crystal & symmetry & case & functional & result \\
\hline
Ba3P3N7 & No. 13 & T/K = 600 & r²SCAN & upper cut-off frequency enclosing 50% of the integrated spectral thermal conductivity κ(ω) for 100 nm grains 58 1/cm; upper cut-off frequency enclosing 90% of the integrated spectral thermal conductivity κ(ω) for 100 nm grains 558 1/cm \\
HfZr2P2 & No. 127 & - & r²SCAN & ρλ product along the least favorable axis 29.6 ×10⁻¹⁶ Ω m² \\